Calculations on Ca2AgAu3Al4 (P-4m2) with r²SCAN yield a unit cell volume (Z = 1) of 201.6 Å³.
With r²SCAN, we obtain for GaZn3NaSe5 (P2_12_12_1) a unit cell volume of 918.8 Å³ and a number of formula units Z of 4.
Calculations on Li3NbSe2Te2 (Cmm2) with PBEsol (remark: doubtful: two programs disagree under PBEsol) yield a unit cell volume of 511.3 Å³ and a number of atoms in the cell of 16.
With BEEF-vdW, we obtain for WZrS2Se2 (P3m1) a cell volume of 139.4 Å³, a number of formula units Z of 1 and a volume per atom of 23.24 Å³.
With HSE06, we obtain for double perovskite WMnBa2O6 a cell volume (Z = 4) of 551.6 Å³ and a volume per atom of 13.79 Å³.
With HSE03, we obtain for AlCuAg2Sc4 (R-3m) a unit-cell volume (hexagonal axes) of 467.3 Å³ and a number of atoms in the cell of 24.
With HSE06, we obtain for RbFr3BrCl3 (Amm2) a cell volume V (16 atoms) of 726.4 Å³ and a volume per atom of 45.40 Å³.
With r²SCAN, we obtain for MnCN2 (R-3m) a cell volume V (hexagonal axes) of 136.7 Å³ and a number of formula units Z of 3.
Calculations on ZnY3 (P4/mmm) with r2SCAN+SOC yield a volume of the conventional unit cell (Z = 1) of 112.9 Å³ and a volume per atom of 28.23 Å³.
With vdW-DF3-opt2, we obtain for cubic ZnS a cell volume (Z = 4) of 156.4 Å³.
With PET-OMat-S+D3(BJ) (machine-learned potential), we obtain for B2NAs (Amm2) a cell volume V of 312.7 Å³, a number of atoms in the cell of 24 and a volume per atom of 13.03 Å³.
With r²SCAN, we obtain for CsPS2 (R-3m) a volume of the unit cell (hexagonal axes, Z = 3) of 289.8 Å³ and a volume per atom of 24.15 Å³.
With PBEsol, we obtain for Co8TaTi3 (R3m) a unit cell volume (hexagonal axes) of 424.9 Å³ and a number of atoms in the cell of 36.
Calculations on TiLa8 (I4/mmm) with r²SCAN yield a cell volume (Z = 2) of 624.6 Å³.
Calculations on SnCaC4N4S4 (C2) with r²SCAN yield a unit-cell volume of 508.0 Å³, a number of formula units Z of 2 and a volume per atom of 18.14 Å³.
Calculations on 2H-WSe2 with rev-vdW-DF2 yield a conventional cell volume of 123.7 Å³ and a number of formula units Z of 2.
Calculations on C3H9ClSn (P21/m) with HSE06+D3 yield a volume of the conventional unit cell of 338.9 Å³, a number of formula units Z of 2 and a volume per atom of 12.10 Å³.
With SevenNet-l3i5 (machine-learned potential), we obtain for Ag2Sb (Fm-3m) a unit-cell volume of 286.9 Å³ and a number of atoms in the cell of 12.
Calculations on ZrZnF6 (R-3) with PBEsol (remark: doubtful) yield a unit-cell volume (hexagonal axes) of 389.3 Å³ and a number of atoms in the cell of 24.
With r²SCAN, we obtain for Cu2Rh (P-3m1) a unit cell volume of 37.36 Å³ and a number of formula units Z of 1.
Calculations on Al3Ga3N5P (P3m1) with PBEsol yield a volume of the unit cell of 146.6 Å³, a number of atoms in the cell of 12 and a volume per atom of 12.21 Å³.
With BEEF-vdW, we obtain for LaPtGa (Pnma) a unit cell volume (12 atoms) of 268.0 Å³.
Calculations on CaWO4 (I41/a) with r²SCAN yield a cell volume (Z = 4) of 311.7 Å³ and a volume per atom of 12.99 Å³.
Calculations on CuAuK2Se2 (C2/m) with LDA yield a volume of the conventional unit cell of 343.1 Å³, a number of formula units Z of 2 and a volume per atom of 28.59 Å³.